formula	space group	case	functional	remark	result	measured
C16H16N2O4S	P21	-	r2SCAN+rVV10	-	main component V_zz of the EFG tensor at S -18.4 ×10²¹ V/m²; EFG asymmetry parameter η at the S site 0.20; S quadrupolar coupling constant C_Q (absolute value) 30.9 MHz; max. NQR freq. (S) 15.5 MHz	-
TaMn2Pt9	P4/mmm	-	DFT-r2SCAN	-	local magnetic moment on Mn 4.15 μB	-
Si0.3636N0.1818O0.4545 glass	-	Ni(i), site-averaged	DFT-HSE06	this method failed its lab check in oxides; a learned potential made the glass; HSE06 spreads holes too much in silica	effective correlation energy U for charge state +1 2.52 eV	-
Sr2CaAg6	P6/mmm	-	DFT-r2SCAN	-	average QTAIM atomic volume of Sr 20.0 Å³; average QTAIM atomic volume of Ca 15.7 Å³; average QTAIM atomic volume of Ag 28.9 Å³	-
VAu2	Immm	at 600 K	DFT-r2SCAN	-	median mean free path of heat-carrying phonons 12 nm; v_median of heat-carrying phonons 2.0 km s⁻¹; median heat-carrier lifetime 6.3 ps	-
Sr4Al6PoO12	I-43m	-	DFT-r2SCAN	-	main component V_zz of the EFG tensor at Sr 8.38 ×10²¹ V/m²; EFG asymmetry parameter η at the Sr site 0.00; Sr quadrupolar coupling constant C_Q (absolute value) 61.8 MHz; max. NQR freq. (Sr) 10.3 MHz; main component V_zz of the EFG tensor at Al 1.52 ×10²¹ V/m²; EFG asymmetry parameter η at the Al site 0.00	-
LuCu3P2	P-3m1	-	DFT-HSE06	-	formation energy -0.65 eV per atom	-
MgNi2Si	Pnma	-	DFT-r2SCAN	-	L* (CIELAB colour) 77; CIELAB a* 2; b* 6; chroma C* 7	-
SrCa3Te4	Cmmm	electrons	HSE06 with spin–orbit coupling	-	300 K Seebeck coefficient when doped to 1e+18 carriers per cubic centimeter -479 uV/K; 300 K Seebeck coefficient when doped to 1e+19 carriers per cubic centimeter -284 uV/K; 300 K Seebeck coefficient when doped to 1e+20 carriers per cubic centimeter -112 uV/K; 300 K Seebeck coefficient when doped to 1e+21 carriers per cubic centimeter -28 uV/K	-
YPd2Al2	P4/nmm	-	DFT-r2SCAN	-	width of the photon-energy range with hyperbolic dispersion 0.00 eV; average interband ε₂ between 800 and 2500 nm 31	-
CaZn2Al2Ge2	P-3m1	-	DFT-PBEsol	-	formation energy -0.26 eV per atom	-
La4GeP	P4/mmm	-	DFT (LDA)	-	calculated bandgap 0.00 eV	-
wurtzite-derived Zn2PN3	-	-	rev-vdW-DF2	-	total magnetic moment per atom 0.00 Bohr magnetons per atom	-
fluorite PuO2	-	-	DFT-r2SCAN	-	E_above_hull 0.0 meV/atom; atomization energy per atom 6.55 eV per atom; D_calc 11.62 g/cm^3; ΔH_f (incl. SOC) -3.598 eV per atom	cohesive energy 6.59 eV per atom (cubic, atomization enthalpy at 298 K, thermochemical cycle), density 11.46 g/cm³ (theoretical density), formation enthalpy -1050.2 kJ/mol (fcc, 298 K)
TlNbSe3	P212121	temperature: 600, bands: hse06, carriers: electrons, doping: 19	AMSET without the carriers' screening of phonons (r2SCAN's bands fitted to HSE06's, with spin-orbit coupling)	-	AMSET thermopower at n = 10¹⁹ cm⁻³ and T = 600 K -422 uV/K; maximum n-type power factor at 600 K (AMSET) 4.8 μW/(cm K²); n-type PF_max at 600 K (AMSET, best axis) 12.7 μW/(cm K²); n-type power factor anisotropy at 600 K (AMSET, best-axis peak over worst-axis value at the same doping) 18.2; peak dimensionless figure of merit for electron carriers at 600 K with an assumed phonon thermal conductivity κ_ph 0.25	-
MgCo3Zn2	P-62m	-	DFT-r2SCAN	-	atomic volume 12.7 Å3/atom	-
NiPd2Zn	P4/mmm	-	DFT-r2SCAN	-	D_calc 10.43 g/cm^3; E_compound − E_competing phases 83 meV/atom; atomization energy per atom 3.86 eV per atom; N(E_F) 0.51 per eV per atom	-
Ti4AlPN2	P-6m2	-	DFT-r2SCAN	-	average QTAIM atomic volume of Ti 9.4 Å³; average QTAIM atomic volume of Al 21.9 Å³; average QTAIM atomic volume of P 18.2 Å³; average QTAIM atomic volume of N 11.7 Å³	-
Sn2Si2Ge	R3m	under uniaxial strain of -2.4% in the [0001] direction	DFT-r2SCAN	without LO-TO splitting	highest-frequency Γ mode without LO–TO splitting 419 cm-1	-
Gd2BiO2	I4/mmm	-	DFT-r2SCAN	-	total magnetic moment per atom 2.80 Bohr magnetons per atom	-
Ga2Al3P5	Cm	under uniaxial strain of -1.5% in the [100] direction	MACE-MPA-0+D3(BJ) (machine-learned potential)	-	atomic volume 20.1 Å3/atom	-
Ca2BiVO6	Cmc21	La(Ca)	r2SCAN with HSE06 band edges	-	emission FWHM at room temperature for hole capture in charge state 0 0.71 eV	-
NiTaNb2W4	C2/m	-	RPA@r2SCAN	-	formation energy 0.08 eV per atom	-
Ti2CrGa2	P4/mbm	-	DFT-r2SCAN	-	atomic volume 15.9 Å3/atom	-